Simulation summary

When rhombohedral perovskite AlBiO$_{3}$ is calculated with r2SCAN meta-GGA, the theoretical E$_{g}$ is 3.32 eV.
When Ca$_{4}$SiSBr$_{2}$ (space group Imma, orthorhombic) is calculated with HSE06 hybrid DFT, the theoretical E$_{g}$ is 0.51 eV.